## amorphous As45In15Se40
r2SCAN+rVV10 results
remark: a learned potential made the glass
Born effective charge averaged over As atoms: 0.52 e
Born effective charge averaged over In atoms: 3.20 e
Born effective charge averaged over Se atoms: -1.79 e

## Ca₂NiTiO₆ [#148]
r2SCAN+U shifted to the HSE06 gap results
computed optical absorption onset relative to Eg: 0.16 eV
direct absorption edge (α = 10 μm⁻¹): 2.34 eV
589 nm absorption coefficient due to k-conserving transitions: 0.044 per μm
ideal solar conversion efficiency of a 0.5 micron thick PV cell without phonon-assisted absorption: 17.5 %